First-principles data

Ag1 Al1 Sc1 [P$\bar{6}$2m] was studied in r2SCAN, where its DOS at E$_F$ equals 0.33 per eV per atom.

Within r2SCAN, Co1 Ni2 Ti1 [P4/mmm] is found to have a DOS at E$_F$ of 0.43 per eV per atom.

Within r2SCAN, Fe5 Ga7 Y1 [Imm2] is found to have a DOS at E$_F$ of 0.42 per eV per atom.

La5Y5Sc2 [C2/m] was studied in r2SCAN, where its DOS at E$_F$ equals 1.08 per eV per atom.

Within r2SCAN, Au5 La2 Pd5 [Pmmm] is found to have a DOS at E$_F$ of 0.30 per eV per atom.

Ba3Cu2Zn4 [P-6m2] was studied in r2SCAN, where its DOS at E$_F$ equals 0.55 per eV per atom.

Zr2VAu [P4/mmm] was studied in r2SCAN, where its DOS at E$_F$ equals 0.77 per eV per atom.

Y5IrPd2 [Pbam] was studied in r2SCAN, where its DOS at E$_F$ equals 0.74 per eV per atom.

Within r2SCAN, Ba1 Ni4 Sb2 [R$\bar{3}$m] is found to have a DOS at E$_F$ of 0.50 per eV per atom.

Mg2 Ni3 Sn1 [P6$_3$/mmc] was studied in r2SCAN, where its DOS at E$_F$ equals 0.44 per eV per atom.

B1 Mg2 Pt5 [I4mm] was studied in r2SCAN, where its DOS at E$_F$ equals 0.36 per eV per atom.

Al3 Cr1 Ge2 Hf3 [P$\bar{6}$2m] was studied in r2SCAN, where its DOS at E$_F$ equals 0.68 per eV per atom.

Cu1 S4 Sc5 [C2/m] was studied in r2SCAN, where its DOS at E$_F$ equals 0.41 per eV per atom.

Within r2SCAN, FePdAu [I4mm] is found to have a DOS at E$_F$ of 0.73 per eV per atom.

La3 Pt2 Si4 Zn2 [Immm] was studied in r2SCAN, where its DOS at E$_F$ equals 0.38 per eV per atom.

Within r2SCAN, Au7 Ga4 Y3 [C2/m] is found to have a DOS at E$_F$ of 0.42 per eV per atom.